BaFeTeO6 (space group P312) by r²SCAN+U => basal-plane hole effective mass 5.1 m₀, c-axis hole effective mass 5.1 m₀
ordered BPNBr2Cl3 (space group Cmce) by r²SCAN+rVV10 => b-axis hole mass mh,b 5.7 m₀, mh* (∥ a) 7.7 m₀
RbSiS3 (space group P-1) by r²SCAN+rVV10 => hole eff. mass (9° from [110]) 0.71 m₀, effective mass of holes at 9° to the ab-plane normal 2.5 m₀, hole eff. mass (7° from [1−10]) 3.9 m₀
C17H20AlNS (space group P-1) by r²SCAN+rVV10 => hole eff. mass (18° from [1−1−1]) 5.5 m₀, hole eff. mass (16° from [1−11]) 22 m₀, hole eff. mass (13° from [110]) 35 m₀
RbLiReCl6 (space group P-31c) by r²SCAN+rVV10 => basal-plane hole effective mass 5.3 m₀, c-axis hole effective mass 13 m₀
ordered CaHf0.5Ti0.5O3 (space group P21/c) by r2SCAN meta-GGA => effective mass of holes at 4° to the ab-plane normal 1.2 m₀, b-axis hole mass mh,b 2.9 m₀, hole effective mass mh* at 4° from [100] 3.1 m₀
Gd3AgO6 (space group P-1) by r2SCAN meta-GGA => hole effective mass at 2° from the normal to the ac plane 0.99 m₀, hole effective mass mh* at 10° from the (100) normal 6.1 m₀, mh at 10° to [001] 22 m₀
K3Gd(BH4)6 (space group P21/c) by r2SCAN meta-GGA => effective mass of holes at 13° to the ab-plane normal 3.1 m₀, b-axis hole mass mh,b 5.8 m₀, hole effective mass mh* at 13° from [100] 6.3 m₀
Zn3(PO4)2·4H2O (space group P-1) by r2SCAN meta-GGA => hole effective mass mh* at 6° from [100] 4.6 m₀, hole eff. mass (19° from [01−1]) 13 m₀, hole eff. mass (10° from [011]) 15 m₀
Tl3PrS3 (space group P21/m) by r²SCAN+rVV10 => mh* (∥ a) 0.32 m₀, b-axis hole mass mh,b 0.37 m₀
PdS2O5 (space group Cmcm) by r²SCAN+rVV10 => c-axis hole effective mass 0.44 m₀, b-axis hole mass mh,b 29 m₀, mh* (∥ a) 30 m₀
ZrS2Cl2 (space group C2/m) by r²SCAN+rVV10 => hole eff. mass (2° from [101]) 0.89 m₀, m*h (∥ [10−1]) 6.9 m₀, b-axis hole mass mh,b 48 m₀
SrCaMnS3 (space group Cmcm) by r2SCAN meta-GGA => c-axis hole effective mass 1.6 m₀, b-axis hole mass mh,b 5.7 m₀, mh* (∥ a) 31 m₀
Sc3TaO7 (space group Cmcm) by r2SCAN meta-GGA => mh* (∥ a) 1.1 m₀, c-axis hole effective mass 2.1 m₀, b-axis hole mass mh,b 2.8 m₀
Ba4PbBr10 (space group Immm) by r²SCAN+rVV10 => b-axis hole mass mh,b 1.2 m₀, c-axis hole effective mass 1.3 m₀, mh* (∥ a) 1.4 m₀
NaCoHP2O7 (space group P1) by r²SCAN+U => hole effective mass mh* at 6° from [100] 21 m₀, hole eff. mass (17° from [01−1]) 47 m₀
KCoUSe3 (space group Cmcm) by r²SCAN+rVV10 => c-axis hole effective mass 2.7 m₀, mh* (∥ a) 49 m₀
Ag2(NO3)Cl (space group Pnma) by r2SCAN meta-GGA => b-axis hole mass mh,b 1.5 m₀, mh* (∥ a) 5.2 m₀, c-axis hole effective mass 7.9 m₀
V5O12 (space group C2) by r²SCAN+U => mh* (∥ a) 2.3 m₀, b-axis hole mass mh,b 35 m₀
silicon oxide phosphate (Si5O(PO4)6) (space group R-3) by r2SCAN meta-GGA => basal-plane hole effective mass 7.8 m₀, c-axis hole effective mass 5.3 m₀
Ba3SrRe2O9 (space group P63/m) by r2SCAN meta-GGA => basal-plane hole effective mass 3.0 m₀, c-axis hole effective mass 2.6 m₀
Zn5SeS4 (space group I-4m2) by r2SCAN meta-GGA => basal-plane hole effective mass 0.66 m₀, c-axis hole effective mass 1.2 m₀
C10H8CoN14 (space group C2/c) by r²SCAN+rVV10 => hole effective mass mh* at 11° from [100] 29 m₀, b-axis hole mass mh,b 33 m₀
monocalcium aluminate (CaAl2O4) (space group P21/c) by r2SCAN meta-GGA => b-axis hole mass mh,b 21 m₀, hole effective mass mh* at 34° from the (100) normal 49 m₀